DFT results

rhombohedral COSe in R3m, #160, P = 4 GPa / r²SCAN+D3(BJ) / average electron effective mass: 1.21 mₑ
rhombohedral FPSi in R3m, #160 / r²SCAN+rVV10 / average electron effective mass: 0.33 mₑ
monoclinic Ag<sub>2</sub>Br<sub>6</sub>Cs<sub>2</sub>Sr in C2/m, #12 / r²SCAN+rVV10 / average electron effective mass: 0.40 mₑ
HgMg3Te2Se2 in Cmm2 / DFT (LDA) / average electron effective mass: 0.11 mₑ
monoclinic F<sub>8</sub>Hg<sub>3</sub>Tl<sub>2</sub> in C2/m, #12 / DFT (r2SCAN) / average electron effective mass: 0.69 mₑ
orthorhombic Sc<sub>2</sub>Se<sub>3</sub> in Pnma, #62 / SCAN / average electron effective mass: 0.55 mₑ
Li2TlGaSe4 in I-4 / r²SCAN+rVV10 / average electron effective mass: 0.30 mₑ
TlAlTe2 in C2/m / r²SCAN+rVV10 / average electron effective mass: 0.24 mₑ
tetragonal Li<sub>2</sub>MnO<sub>4</sub>Sn in I-4m2, #119 / r²SCAN+U / average electron effective mass: 0.41 mₑ
rhombohedral In<sub>3</sub>Na<sub>3</sub>O<sub>8</sub>Tc in R-3m, #166 / DFT (r2SCAN) / average electron effective mass: 0.52 mₑ
monoclinic FrMnSe<sub>2</sub> in C2/c, #15 / r²SCAN+rVV10 / average electron effective mass: 1.80 mₑ
trigonal Cl<sub>6</sub>Cs<sub>2</sub>Pa in P-3m1, #164 / r²SCAN+rVV10 / average electron effective mass: 11.00 mₑ
Sr2AsCl in R-3m / hybrid DFT (HSE06) / average electron effective mass: 0.30 mₑ
orthorhombic FrCuCm<sub>2</sub>S<sub>4</sub> in Cmcm, #63 / r²SCAN+rVV10 / average electron effective mass: 0.74 mₑ
rhombohedral CdSSeSr in R3m, #160 / LDA+U / average electron effective mass: 0.15 mₑ
SrCa2BiN in P4/mmm / r²SCAN+rVV10 / average electron effective mass: 0.19 mₑ
monoclinic HoLi<sub>2</sub>SmTe<sub>4</sub> in P2/m, #10 / r²SCAN+rVV10 / average electron effective mass: 0.41 mₑ
rhombohedral IrCsS2 in R3m / MVS / average electron effective mass: 0.50 mₑ
triclinic HNaO<sub>7</sub>P<sub>2</sub>Zn in P-1, #2 / DFT (r2SCAN) / average electron effective mass: 0.49 mₑ
double perovskite Ca<sub>3</sub>O<sub>6</sub>W / DFT-PBEsol / average electron effective mass: 1.09 mₑ
trigonal Bi<sub>4</sub>P<sub>2</sub>Se<sub>3</sub> in P-3m1, #164 / TASK / average electron effective mass: 0.16 mₑ
tetragonal HfO<sub>4</sub>Sr<sub>2</sub> in I4<sub>1</sub>/acd, #142 / DFT (r2SCAN) / average electron effective mass: 0.43 mₑ
monoclinic AcBrO<sub>8</sub>Re<sub>2</sub> in C2/m, #12 / DFT (r2SCAN) / average electron effective mass: 1.70 mₑ
rhombohedral Ba<sub>2</sub>Nb<sub>15</sub>O<sub>32</sub> in R-3, #148 / hybrid DFT (HSE06) / average electron effective mass: 1.70 mₑ
monoclinic C<sub>6</sub>H<sub>6</sub>NO<sub>6</sub>PZn in P2<sub>1</sub>/m, #11 / r²SCAN+rVV10 / average electron effective mass: 13.00 mₑ
monoclinic DyRb<sub>2</sub>S<sub>4</sub>Tb in P2/m, #10 / r²SCAN+rVV10 / average electron effective mass: 0.54 mₑ
cubic F<sub>3</sub>Pb in Fm-3m, #225 / hybrid DFT (HSE06) / average electron effective mass: 0.48 mₑ
monoclinic BaCrCuS<sub>2</sub>Te in P2<sub>1</sub>/m, #11 / hybrid DFT (HSE06) (remark: doubtful) / average electron effective mass: 0.57 mₑ
monoclinic La<sub>4</sub>N<sub>2</sub>SeTe<sub>2</sub> in C2/m, #12 / r²SCAN+rVV10 / average electron effective mass: 0.85 mₑ
orthorhombic GaO<sub>4</sub>V in Cmcm, #63 / r²SCAN+D3(BJ) (remark: doubtful) / average electron effective mass: 3.39 mₑ
monoclinic Al<sub>3</sub>AsPSb in Cm, #8 / DFT (LDA) / average electron effective mass: 0.33 mₑ
CF<sub>4</sub> phase II, P = 3 GPa / r²SCAN+D3(BJ) / average electron effective mass: 0.65 mₑ